Within HSE06+D3, AuS (space group C2/m) (-1.5% biaxial strain in the (100) plane) is found to have a largest Au–ligand distance in the first coordination shell of 2.346 Å and a lattice strain perpendicular to the (100) planes of 1.964 %.